First-principles data

Formula & Symmetry & Functional & Result \\
\hline
ZrN & P63/mmc & SevenNet-l3i5 (machine-learned potential) & cell volume 51.16 Å³; number of atoms in the cell 4 \\
hexagonal Li2O2 & P63/mmc & r2SCAN+U+rVV10 & cell volume 62.96 Å³; number of formula units Z 2 \\
TaTi3S8 & R-3m & r2SCAN+rVV10 & cell volume (hexagonal axes, 36 atoms) 714.2 Å³; volume per atom 19.84 Å³ \\
Sc22CsC17 & P-1 & DFT-r2SCAN & cell volume (Z = 1) 628.8 Å³ \\